La4PtBr5 (space group P-1); hybrid DFT (HSE06); maximum absolute local magnetic moment on La (atomic-sphere integration) 0.21 μB